Simulation summary

* Fddd RuAl2(101) on Pnma BaBr2(001): r2SCAN+rVV10 ideal work of separation 0.554 J m-2, d_min (film–substrate) 2.76 angstrom, interface dipole barrier 1.04 eV